Computed values

* Ge channel with a Ba₀.₉Hf₀.₁O₁.₁ dielectric: r2SCAN with hybrid band edges (remark: a learned potential made the glass; this method failed its lab check) electron barrier 1.924 eV, hole barrier 1.56 eV
* GdCrO4 [I4122]: r2SCAN+U shear modulus 46.0 GPa, Young's modulus 124 GPa, Poisson ratio 0.34, density 5.56 g/cm³, hydrostatic bulk modulus 130 GPa, universal anisotropy index 2.9
* O₄SrYbZn₂ [P2₁/c, monoclinic]: r²SCAN formation energy -2.33 eV per atom
* AgAlCa₆ [I4/mmm, tetragonal]: r²SCAN field gradient Vzz (Ag) 1.21 ×10²¹ V/m², field gradient's asymmetry (Ag) 0.00, field gradient Vzz (Al) 0.11 ×10²¹ V/m², field gradient's asymmetry (Al) 0.00, quadrupole coupling size (Al) 0.395 MHz, highest NQR line (Al) 0.119 MHz